Calculated properties

r²SCAN+U+rVV10 predicts that (NH4)2CrF5·6H2O in No. 165 has a conduction-band density-of-states effective mass of 13 m0, a conduction band effective density of states Nc at room temperature of 1.2e+21 cm⁻³, an energy offset of the next same-spin conduction band of 0.00 eV, an E_CBM(opposite spin) − E_CBM of 0.39 eV, an effective hole mass of 14 m0 and a m*_DOS,h of 14 m0.
r2SCAN meta-GGA predicts that Cu4Si4Ti3 in No. 71 has a mean net atomic charge of Ti from Bader analysis of 1.38 e, a mean net atomic charge of Cu from Bader analysis of -0.45 e and a mean net atomic charge of Si from Bader analysis of -0.59 e.
r2SCAN meta-GGA gives a neutral O vacancy in Ca2Ga2O5 in Ima2 (O-rich) a formation energy of 4.47 eV.
r²SCAN+U gives Ca2NiO6Pa in No. 12 a V/N of 12.9 Å^3/atom.
r2SCAN meta-GGA predicts that CaGa4IrRh2 in No. 166 has a nearest-neighbour bond length d(Rh–Ga) of 2.54 Å, a nearest-neighbour bond length d(Ir–Ga) of 2.57 Å and a nearest-neighbour bond length d(Ca–Ga) of 3.06 Å.
HSE06 hybrid DFT predicts that ClLuTe in No. 129 (remark: without LO-TO splitting) has a highest optical phonon frequency at Γ of 279 cm^-1.
r²SCAN+U+rVV10 predicts that F4N2V in No. 10 has a B0 of 16 GPa.
r2SCAN meta-GGA gives AuPd6Pt in No. 123 an a of 3.945 Å, a unit-cell parameter c of 7.872 Å, a mass density of 13.97 g/cm³ and a mean nearest-neighbour distance of 2.770 Å.
r²SCAN shifted to the HSE06 gap gives Be2CuGaS4 in No. 121 a n⊥c (λ = 589 nm) of 2.48 and a RI at 589 nm (along c) of 2.50.
r2SCAN meta-GGA gives AcCdF8Na2 in No. 47 an on-site magnetic moment m_Cd of 0.05 Bohr magnetons.
r²SCAN+rVV10 gives Br8Na2NpPb in No. 10 an energy above the hull (EAH) of 51 meV per atom, an E_coh of 3.34 eV atom⁻¹, a mass density of 4.72 g/cm³ and a formation enthalpy with spin-orbit coupling of -1.479 eV atom⁻¹.
r2SCAN meta-GGA predicts that Ba2SrSb2 in P-3m1 has an average electron effective mass of 0.40 m0.
r2SCAN meta-GGA predicts that Tb(SeO3)Cl in Pnma has a hole Fröhlich coupling constant of 7.38 and an effective longitudinal optical phonon frequency of 43 meV.
r²SCAN+U+rVV10 shifted to the HSE06 gap predicts that Cl6SrTiTl in No. 9 has a refractive index approximately perpendicular to (001) at a wavelength of 589 nm of 1.93, an index of refraction for b-polarized light (589 nm) of 1.97 and a RI at 589 nm (vibration direction 3° from a) of 1.98.
r²SCAN+DMFT at 600 K with a fixed double counting gives manganese monogermanide in No. 191 a proportion of states on the magnetic ions at the poorer edge of the DMFT band gap, defined as 0 if the gap is absent or set by a broad band of 0.00 %.
r2SCAN meta-GGA gives HgO7P2Zn in No. 5 an average QTAIM atomic volume of Hg of 17.8 Å3, an average QTAIM atomic volume of Zn of 9.0 Å3, an average QTAIM atomic volume of P of 2.8 Å3 and an average QTAIM atomic volume of O of 13.7 Å3.
r2SCAN meta-GGA gives GaAl2CrS6 in C2/c a paramagnetic Curie–Weiss temperature of 30 K.
r2SCAN meta-GGA predicts that Ga3RuV12 in No. 47 has a number of electrons in occupied 4p states per Ga atom of 2.7 and an occupied Ga 4p band centre relative to EF of -2.92 eV.
In experiments on unstrained Ir (fcc, Fm-3m), the band gap is 0 eV (a metal, no gap). HSE06 hybrid DFT predicts that fcc iridium in No. 225 (-2.25% [111] uniaxial strain, lateral dimensions fixed) has a calculated band gap of 0.00 eV.
GW (G0W0 from r²SCAN) gives Al3As4GaIn2P2 in No. 8 (at a pressure of 1 GPa) a calculated lowest direct band-gap energy E_dir of 1.605 eV.
r2SCAN meta-GGA predicts that IrYZr in No. 189 has an average QTAIM atomic volume of Y of 16.0 Å3, an average QTAIM atomic volume of Zr of 16.6 Å3 and an average QTAIM atomic volume of Ir of 34.1 Å3.
r²SCAN+rVV10 shifted to the HSE06 gap gives C20H20Cl2MnN4O2 in P-1 a na(589 nm) of 1.59, a real part of the refractive index at 589 nm with the electric field 44° off the b axis of 1.88 and an index of refraction at 589 nm for light polarized 40° from the c-axis of 2.03.
r2SCAN meta-GGA predicts that CaO3Sr2 in No. 164 ((0001) in-plane biaxial strain of +1%, no out-of-plane cell relaxation) has a lowest optical phonon frequency at Γ (imaginary shown as negative) of 97.82 cm^-1.
r2SCAN meta-GGA predicts that BeNi2Si in No. 225 has a V/N of 9.8 Å^3/atom.